We ran r2SCAN on SrScPt (space group P4/nmm, tetragonal) and found that its N(EF) is 0.98 per eV per atom.
When Mg2FeGa3 (space group Cmcm, orthorhombic) is calculated with r2SCAN, the N(EF) is 0.28 per eV per atom.
When SrAgAl4 (space group Cmcm, orthorhombic) is calculated with r2SCAN, the N(EF) is 0.23 per eV per atom.
When Y2Cu3Ga5 (space group P-4m2, tetragonal) is calculated with r2SCAN, the N(EF) is 0.31 per eV per atom.
When Sc5SiSe5 (space group C2/m, monoclinic) is calculated with r2SCAN, the N(EF) is 0.23 per eV per atom.
When Ti2Rh3Pt3 (space group Pmmm, orthorhombic) is calculated with r2SCAN, the N(EF) is 0.58 per eV per atom.
We ran r2SCAN on Ba2Au3Ga4Sb (space group P-4m2, tetragonal) and found that its N(EF) is 0.33 per eV per atom.
We ran r2SCAN on MgTiIn2 (space group P4/mmm) and found that its N(EF) is 0.22 per eV per atom.
We ran r2SCAN on bilayer calcium ruthenate (Ca3Ru2O7) (space group P2/c, monoclinic) and found that its N(EF) is 0.28 per eV per atom.
We ran r²SCAN+rVV10 on Sr2EuSe3 (space group P-3m1, trigonal) and found that its N(EF) is 0.12 per eV per atom.
We ran r2SCAN on La2Pd4ZnSi3 (space group P-4m2, tetragonal) and found that its N(EF) is 0.49 per eV per atom.
We ran r2SCAN on TiPdAl2 (space group P4/mmm, tetragonal) and found that its N(EF) is 0.34 per eV per atom.
We ran r²SCAN+rVV10 on Sn3SbAs2 (space group Fmm2, orthorhombic) and found that its N(EF) is 0.29 per eV per atom.
When Sc3NbRh4 (space group P4/mmm) is calculated with r2SCAN, the N(EF) is 0.62 per eV per atom.
We ran r2SCAN on TiNbPd (space group P4/nmm, tetragonal) and found that its N(EF) is 0.89 per eV per atom.
We ran r2SCAN on La2Rh2Ag (space group P4/mbm, tetragonal) and found that its N(EF) is 0.60 per eV per atom.